Computed values

compound	space group	method	HSE06 diffusion barrier for interstitial copper along the most favourable path [eV]
orthorhombic calcium titanium oxide CaTi2O4	No. 63	HSE06 (on a learned potential's structures, which DFT didn't relax again where its forces were small, with any size correction from that potential's own relaxations, and in HSE06's lattice)	2.32